Simulation summary

Al3 Cu2 Ni1 in No. 99 by PBEsol+SOC → density of states within about 0.2 eV of the Fermi level 0.188 states/eV per atom
VRu3 in I4/mmm, on the lattice of VNi3 by WC → density of states within about 0.2 eV of the Fermi level 0.792 states/eV per atom, mean Fermi velocity 5.783 10⁵ m/s